{"formula": "beta-Mg3As2", "sg": "P-3m1", "case": "interstitial H atom", "xc": "the study of a defect in HSE06 (with r²SCAN+rVV10's lattice and size correction)", "HSE06 donor ionization energy [eV]": 0.89, "acceptor transition level of the defect above the valence band maximum (HSE06) [eV]": 0.63, "HSE06 energy separation between the deepest defect level and the nearest band edge [eV]": 0.63, "HSE06 defect formation energy of interstitial hydrogen in the +1 charge state (Fermi level at the VBM, H2 gas reservoir) [eV]": 1.29}
{"formula": "a-Ni–Ir–Ta–P (55 at.% Ni, 18 at.% Ir, 9 at.% Ta and 18 at.% P)", "xc": "r2SCAN meta-GGA", "remark": "a learned potential made the glass", "Kubo-Greenwood resistivity at room temperature [μΩ-cm]": 164}